DFT results

crystal & space group & method & magnetic moment per formula unit [μB] \\
\hline
MgIn2SnO6 & R3 & HSEsol & 0.00 \\
TiV3N4 & Pm-3m & r2SCAN & 0.00 \\